We ran r²SCAN+rVV10 on NbNiS₂ [P2₁/c] and found that its average Ni Bader charge is 0.21 e, its average Nb Bader charge is 1.52 e and its average S Bader charge is -0.86 e.